Calculated properties

Compound & Symmetry & Functional & Remark & Result \\
\hline
MnNi₂ & Pnma & DFT (PBEsol) & - & net moment 0.00 μB/formula unit \\
Sc6Si & C2/m & r2SCAN meta-GGA & - & net magnetisation per formula unit 0.00 Bohr magnetons \\
CaTi4S8 & R-3m & r2SCAN meta-GGA & - & M_tot 0.49 μB per formula unit \\
Mg3N2 & R-3c & r2SCAN meta-GGA & - & net moment 0.00 μB/formula unit \\
BaSrCeHfO₆ & P1̄ & r2SCAN meta-GGA & - & total spin moment per formula unit 0.00 μB \\
Na2WO4 & Fd-3m & PBE0 & - & total magnetic moment per formula unit 0.00 μB \\
OsIr₄Ga₆Ge₂ & I4₁22 & r2SCAN meta-GGA & - & net moment 0.00 μB/formula unit \\
Sr₁₂MgAg₅ & Immm & r2SCAN meta-GGA & - & magnetic moment 1.04 μB per formula unit \\
LaRh & Cmcm & r2SCAN meta-GGA & - & net magnetisation per formula unit 0.00 Bohr magnetons \\
Gd₂Te₄O₁₁ & C2/c & r2SCAN meta-GGA & - & net magnetic moment 0.00 μB/formula unit \\
TiW₃O₈ & P6₃mc & r2SCAN+U & - & total spin moment per formula unit 0.00 μB \\
Co5TlF12 & Cmmm & PBE+U & another spin order may be lower & net moment per formula unit 2.56 μB \\
Sc2Co & I4/mcm & BEEF-vdW & - & net moment per formula unit 0.00 μB \\
ZrCuSiAs-type LaMnAsO & - & r2SCAN meta-GGA & - & net magnetisation per formula unit 0.00 Bohr magnetons \\
RbKGdTaO₅ & P4/nmm & r2SCAN meta-GGA & - & M_tot 7.00 μB per formula unit \\
ZnGa(CN2)N & P-421m & r2SCAN+rVV10 & - & total spin moment per formula unit 0.00 μB \\
alpha-WO₃ & P4/nmm & r2SCAN meta-GGA & - & magnetic moment 0.00 μB/formula unit \\
Ba₃MgFe₂O₉ & P3̄m1 & AM05 & - & magnetic moment 0.00 μB per formula unit \\
LaIr₃B₂ & P6/mmm & r2SCAN meta-GGA & - & magnetic moment 0.00 μB per formula unit \\
Sc₃TiAu₄ & P4/mmm & WC & another spin order may be lower & magnetic moment 1.12 μB per formula unit \\
CsBa₆ScRu₄O₁₈ & P3m1 & r2SCAN+rVV10 & - & magnetic moment 0.00 μB/formula unit \\
Zn3RuO5 & Pmma & r2SCAN+U & - & total magnetic moment 0.00 μB per formula unit \\
2H delafossite CuCrO₂ & - & r2SCAN+U & - & magnetic moment per formula unit 0.00 μB \\
Co₆BSnPb & F4̄3m & DFT (PBEsol) & another spin order may be lower & total spin moment 2.83 μB/formula unit \\